| formula | space group | system | theory | remark | result |
|---|---|---|---|---|---|
| Mg2MnO3 | P-3m1 | - | r2SCAN+U | - | energy above hull 15 meV/atom; density 4.25 g/cm³ |
| NiPd(BO₃)₂ | R-3, No. 148 | - | r2SCAN+U | - | formation energy -1.8 eV/atom |
| Y3Mg2VS8 | R-3m | - | r²SCAN | - | distance to the next valence band of its spin 0.06 eV |
| TiRuRhIr | Pmmm | - | r²SCAN | - | resistivity times mean free path along worst axis 6.47 ×10⁻¹⁶ Ω m² |
| SnHgSe₂ | Pmmn, No. 59 | - | rVV10 | - | lowest optical phonon at the zone centre (negative if imaginary) -57.43 cm⁻¹; reflectance at 589 nm 56.06 %; refractive index at 589 nm 4.209; refractive index at 193 nm 1.263; extinction coefficient at 193 nm 1.572 |
| AlI₃ | P2₁/c, No. 14 | - | r2SCAN+rVV10, corrected for spin-orbit coupling | - | theoretical least direct gap 3.25 eV |
| KInP₂S₇ | C2, No. 5 | - | GW (G0W0@r2SCAN) | - | theoretical band gap 3.8 eV |
| Ca₃Pd₂Ag₇ | R-3m, No. 166 | - | r²SCAN | - | electrons per atom (filled shells, Pd 4d) 9.6; band centre from the Fermi level (filled shells, Pd 4d) -2.22 eV; electrons per atom (filled shells, Ag 4d) 9.9; band centre from the Fermi level (filled shells, Ag 4d) -5.03 eV |
| α-P₃N₅ | C2/c, No. 15 | temperature: 600 K | r²SCAN | - | lattice thermal conductivity within one 100 nm grain (a) 5.5 W/(m K); lattice thermal conductivity within one 100 nm grain (b) 3.6 W/(m K); lattice thermal conductivity within one 100 nm grain (c) 5.0 W/(m K) |
| Sr₂TiTaO₆ | P4/mmm, No. 123 | - | r²SCAN | - | mean field temperature 400 K; Curie Weiss temperature 280 K; magnon bandwidth 687 meV; fastest magnon speed 58 km/s |
| CaGaO(BO₃) | Ccc2, No. 37 | vacancy on the O sublattice (VO), 8d (0.15, 0.37, 0.73), at the defect's most favourable chemical potentials | r2SCAN with HSE06 band edges | further charges may be stable | formation energy with Fermi level at valence band top (charge +2) -4.72 eV; formation energy with Fermi level at valence band top (charge +1) -0.62 eV; formation energy with Fermi level at valence band top (charge 0) 1.77 eV |
| Ti₃Pt | Pm-3n, No. 223 | - | r²SCAN | - | colour CIELAB (L*) 83; colour CIELAB (a*) -2; colour CIELAB (b*) 11; colour CIELAB (C*) 12 |
| In₅P₂As₂Sb | Cm, No. 8 | - | PET-OMAD-S (machine-learned potential) | - | lowest optical phonon at the zone centre (negative if imaginary) 39.89 cm⁻¹ |
| Li2PtH6 | Fm-3m | - | r²SCAN | - | static dielectric constant 12 |
| Mg₄Pd₅Au | P4/mmm, No. 123 | (101) slab, thickness t = 12.6 Å | HSE06 | - | theoretical band gap 0.0 eV |
| Sr₂BeSi₂O₇ | P-42₁m, No. 113 | - | r²SCAN | - | lattice thermal conductivity along a at 300 K by the Boltzmann equation in r2SCAN 5.03 W/(m K); lattice thermal conductivity along b at 300 K by the Boltzmann equation in r2SCAN 5.03 W/(m K); lattice thermal conductivity along c at 300 K by the Boltzmann equation in r2SCAN 4.30 W/(m K); free path beyond which half of the heat is carried at 300 K by the Boltzmann equation in r2SCAN 41.3 nm; mean lattice thermal conductivity with one isotope of each element at 300 K by the Boltzmann equation in r2SCAN 4.82 W/(m K); share of the heat-carrying phonons' scattering that is by four-phonon collisions at 300 K by the Boltzmann equation in r2SCAN 6.0 % |